DFT results

r2SCAN predicts that Hf₂GeO₆ [C2/c] has a self-trapping energy EST for electrons of 0.42 eV, a self-trapped electron level depth of 2.04 eV and a small electron polaron binding energy on a metal or metalloid site of 0.42 eV.